{"compound": "TiPdNiAu intermetallic", "space_group": "I4̄m2", "method": "r2SCAN", "cell volume [Å³]": 114.9, "number of formula units Z": 2}
{"compound": "strontium mercury fluoride SrHgF₅", "space_group": "C2/c", "method": "r2SCAN", "unit cell volume [Å³]": 528.6, "number of atoms in the cell": 28}
{"compound": "GeSe₂ (germanium diselenide)", "space_group": "P4₂/nmc", "method": "rev-vdW-DF2", "volume of the unit cell [Å³]": 153.7, "number of formula units Z": 2}
{"compound": "InAl₂AsBi₂", "space_group": "Cm", "method": "r²SCAN+D4", "unit cell volume [Å³]": 363.0, "number of atoms in the cell": 12}
{"compound": "Sc2TaNbGe2", "space_group": "P-4m2", "method": "PBEsol", "unit cell volume [Å³]": 110.8, "number of atoms in the cell": 6}
{"compound": "Sr₃Au₄Al₂ intermetallic", "space_group": "C2/m", "method": "PBEsol", "cell volume V (Z = 2) [Å³]": 433.6}
{"compound": "Gd₂NCl₂F", "space_group": "P4̄m2", "method": "PBE", "cell volume (6 atoms) [Å³]": 109.1, "volume per atom [Å³]": 18.19}
{"compound": "BeZn₃Se₂Te₂", "space_group": "Pmm2", "method": "r²SCAN+rVV10", "cell volume (8 atoms) [Å³]": 190.1}
{"compound": "VF₃ (vanadium(III) fluoride)", "space_group": "P2₁/c", "method": "r²SCAN+U", "volume of the unit cell [Å³]": 199.0, "number of formula units Z": 4, "volume per atom [Å³]": 12.44}
{"compound": "MgAl₂SiO₆", "space_group": "R3̄", "method": "MACE-MPA-0 (machine-learned potential)", "volume of the conventional unit cell (hexagonal axes, 30 atoms) [Å³]": 275.3}
{"compound": "potassium chromium hafnium oxide KCr₂HfO₈", "space_group": "C2/m", "method": "r²SCAN+U", "unit cell volume (Z = 2) [Å³]": 396.5}
{"compound": "TiTaNiAu intermetallic", "space_group": "P4mm", "method": "LAK", "unit-cell volume [Å³]": 64.42, "number of formula units Z": 1, "volume per atom [Å³]": 16.10}
{"compound": "HfSi₄C₅", "space_group": "P3m1", "method": "r²SCAN+D3(BJ)", "volume of the conventional unit cell (Z = 1) [Å³]": 112.7}
{"compound": "La₂SbI₂", "space_group": "P3̄m1", "method": "vdW-DF3-opt2", "unit cell volume [Å³]": 192.8, "number of atoms in the cell": 5, "volume per atom [Å³]": 38.55}
{"compound": "Ag₅Al₂ intermetallic", "space_group": "C2/c", "method": "r2SCAN", "volume of the conventional unit cell (28 atoms) [Å³]": 464.8, "volume per atom [Å³]": 16.60}
{"compound": "Ni₂PdSn₂ intermetallic", "space_group": "P3m1", "method": "PET-OMat-S (machine-learned potential)", "volume of the conventional unit cell [Å³]": 83.82, "number of atoms in the cell": 5, "volume per atom [Å³]": 16.76}
{"compound": "hematite (iron(III) oxide)", "method": "rigid-ion Morse (force field)", "volume of the unit cell (hexagonal axes) [Å³]": 285.1, "number of atoms in the cell": 30}
{"compound": "LaCCl", "space_group": "C2/m", "method": "r2SCAN", "cell volume V [Å³]": 288.6, "number of formula units Z": 4}
{"compound": "PbHfCO", "space_group": "P3m1", "method": "rev-vdW-DF2", "cell volume [Å³]": 74.23, "number of atoms in the cell": 4, "volume per atom [Å³]": 18.56}
{"compound": "V₃W₅ intermetallic", "space_group": "P4/mmm", "method": "r2SCAN", "unit cell volume (Z = 1) [Å³]": 118.4}
{"compound": "marcasite-type copper diselenide", "method": "PBE", "volume of the conventional unit cell (Z = 2) [Å³]": 122.2}
{"compound": "Cd₃Zn₂Se₂Te₃", "space_group": "Imm2", "method": "PBEsol", "cell volume V (20 atoms) [Å³]": 582.3}
{"compound": "Al2GeSiO7", "space_group": "Cm", "method": "SevenNet-l3i5+D3(BJ) (machine-learned potential)", "unit cell volume [Å³]": 231.9, "number of atoms in the cell": 22}
{"compound": "Rb₂Cu₂Ti₂P₃N", "space_group": "Fmm2", "method": "MACE-MPA-0 (machine-learned potential)", "cell volume [Å³]": 933.1, "number of atoms in the cell": 40, "volume per atom [Å³]": 23.33}
{"compound": "calcium aluminum silicide CaAlSi", "space_group": "I4₁md", "method": "SevenNet-0 (machine-learned potential)", "volume of the conventional unit cell [Å³]": 266.3, "number of atoms in the cell": 12}
{"compound": "V3AlBi", "space_group": "P21/m", "method": "r²SCAN+rVV10", "unit-cell volume (Z = 8) [Å³]": 744.8}
{"compound": "Ta₄RhNi intermetallic", "space_group": "I422", "method": "r2SCAN", "unit-cell volume (Z = 2) [Å³]": 194.6, "volume per atom [Å³]": 16.22}
{"compound": "CoSiC", "space_group": "F-43m", "method": "PBEsol", "volume of the conventional unit cell [Å³]": 121.6, "number of atoms in the cell": 12}
{"compound": "LiIrIn₂ intermetallic", "space_group": "Fm3̄m", "method": "BLYP", "conventional cell volume (Z = 4) [Å³]": 295.9}
{"compound": "zinc manganese nickel oxide ZnMnNiO₄", "space_group": "Imma", "method": "PBE", "cell volume (Z = 4) [Å³]": 289.6, "volume per atom [Å³]": 10.34}
{"compound": "nickel manganese platinum oxide NiMnPtO₅", "space_group": "P1̄", "method": "r²SCAN+U", "volume of the conventional unit cell (Z = 2) [Å³]": 163.5}
{"compound": "IrCu₂Al₃ intermetallic", "space_group": "Cmmm", "method": "PET-OMat-S (machine-learned potential)", "unit-cell volume (12 atoms) [Å³]": 161.2}